DFT results

Q: What does r2SCAN give for triclinic In₄Hf₃O₁₂ (P1̄)?
A: The net magnetic moment is 0.00 μB/formula unit.

Task: estimate the r2SCAN result for Ag2MgO2 (P21212).
Answer: total magnetic moment 0.00 μB per formula unit